trigonal YScPt₂Ga₂ (space group P3̄m1, no. 164) / r2SCAN / mean atomic volume: 18.5 Å³ per atom
CdSb (space group Pbca) / r²SCAN+rVV10 / mean net atomic charge of Cd from Bader analysis: 0.35 e / mean net atomic charge of Sb from Bader analysis: -0.35 e
orthorhombic CaC₂O₄ (space group Pmna, no. 53), Cl_O, site 4h at 0 0.47 0.18 / r²SCAN with HSE06 band edges / charge-state transition level (1+/0) referenced to the VBM: 2.57 eV / charge-state transition level (1+/0) under the CBM: 2.36 eV / charge-state transition level (0/1-) referenced to the VBM: 4.77 eV
rhombohedral Ge₃Si₆C (space group R3m, no. 160), -1% biaxial strain in the (0001) plane / GFN1-xTB (tight binding) / density of states N(E) averaged over approximately EF ± 0.2 eV: 0.108 states/eV per atom
L12 Ti3Al (space group Pm-3m), (110) surface, ending in half a plane of TiAl over 2 Ti / r2SCAN / m_loc of the uppermost Ti sites: 0.00 μB
hexagonal YZrIr (space group P6̄2m, no. 189) / r2SCAN / Y-4d N(EF) per eV per Y atom: 0.76 / Zr-4d N(EF) per eV per Zr atom: 1.08 / Ir-5d N(EF) per eV per Ir atom: 0.28
I4/mcm CuAl2(211) on R-3m KBiS2(10-14) / r²SCAN+rVV10 / minimum distance across the interface d_min: 2.31 angstrom
I4/mmm TiAl₃ (001) on Fm3̄m Ni (100) / r²SCAN+rVV10 / work of separation: 4.91 J/m² / minimum distance across the interface d_min: 2.32 angstrom / work function of the film minus that of the substrate: -0.77 eV
triclinic Mg₂Co₃O₈(011) (space group P1̄, no. 2), top layer O, then O and MgCo, from the bulk band edges / r²SCAN+U / surface ionisation energy: 7.01 eV
monoclinic NaLiNpS₃ (space group P2₁/m, no. 11) / r2SCAN / E_above_hull: 33 meV atom⁻¹ / E_coh: 4.34 eV per atom / D_calc: 4.59 g cm⁻³ / SOC-corrected formation energy: -1.678 eV per atom
monoclinic Au₁₂Zn₅Al₂ (space group C2/m, no. 12) / r2SCAN / ρλ product along the least favorable axis: 16.1 ×10⁻¹⁶ Ω m²
CsNa2SbSe4 (space group I-42m), +0.8% uniaxial strain along [100] / PBEsol / hole effective mass mh* harmonically averaged over directions: 1.832 m_e / strain energy: 0.209 meV atom⁻¹ / uniaxial stress (tension positive): 0.217 GPa
KNaCdTe2 (space group I-4m2) / LDA / hole effective mass mh* harmonically averaged over directions: 0.224 m_e / Hill shear modulus: 8.05 GPa / modulus of elasticity (Hill average): 21.92 GPa / second-order elastic constant C11: 47.49 GPa / second-order elastic constant C12: 13.79 GPa
triclinic YBO₃ (space group P1̄, no. 2), at 600 K / r2SCAN / frequency below which phonons contribute 50% of κL: 78 cm-1 / frequency below which phonons contribute 90% of κL: 244 cm-1
triclinic Zn₄HfSn₃O₁₂ (space group P1̄, no. 2) / MACE-MPA-0 (machine-learned potential) / formation energy per atom: -1.92 eV per atom
hexagonal CaPdO₃ (space group P6₃mc, no. 186) / LDA (remark: doubtful: it includes the strain energy of another functional's geometry) / formation energy per atom: -1.64 eV per atom
WNi2RhPt2 (space group Pmc21) / r2SCAN / closest Ni–Rh contact distance: 2.57 angstrom / closest W–Ni contact distance: 2.57 angstrom / closest Ni–Pt contact distance: 2.62 angstrom / closest W–Pt contact distance: 2.64 angstrom
FrK5F6 (space group C2/m) / r2SCAN / E_above_hull: 28 meV atom⁻¹ / D_calc: 3.58 g cm⁻³ / SOC-corrected formation energy: -2.874 eV per atom
trigonal Rb₃ReO₅ (space group P3₁21, no. 152) / r2SCAN / E_above_hull: 0.0 meV atom⁻¹ / E_coh: 4.63 eV per atom / D_calc: 4.97 g cm⁻³ / SOC-corrected formation energy: -1.960 eV per atom
monoclinic Ni₃Mo₂O₈(TeO₃) (space group C2/m, no. 12), (001) surface plane, top layer 2 O, then O, from the bulk band edges / HSE06 / CBM depth below vacuum: 4.61 eV
I-42d CdSnP2(110) on P-4m2 InGaAs2(112) [zincblende (110)], fit 2 / r²SCAN+rVV10 with dielectric-dependent hybrid r²SCAN band edges (remark: not checked against measurements) / valence band offset ΔEv (positive if lower in the substrate): -0.42 eV / conduction band offset ΔEc (positive if lower in the substrate): 0.28 eV
tetragonal ordered CsRbTe₀.₅Se₀.₅ (space group P4mm, no. 99) / r²SCAN+rVV10 / electric field gradient (EFG) Vzz at cesium nuclei: 3.11 ×10²¹ V/m² / quadrupole asymmetry parameter for cesium: 0.58 / Cs quadrupolar coupling magnitude: 0.258 MHz / highest Cs NQR frequency: 0.053 MHz / electric field gradient (EFG) Vzz at rubidium nuclei: -1.37 ×10²¹ V/m² / quadrupole asymmetry parameter for rubidium: 0.57
monoclinic KNaBeCl₄ (space group P2₁/m, no. 11) / r²SCAN+rVV10 shifted to the HSE06 gap / long-wavelength refractive index: 1.63 / ε_inf: 2.64 / refractive index at 589 nm: 1.64 / Δn (long-wavelength limit): 0.007 / birefringence Δn at 589 nm: 0.007 / Abbe's number: 54
WMoTeSe3 (space group P-6m2) / r²SCAN+rVV10 / E_above_hull: 26 meV atom⁻¹ / E_coh: 4.72 eV per atom / D_calc: 8.17 g cm⁻³ / SOC-corrected formation energy: -0.532 eV per atom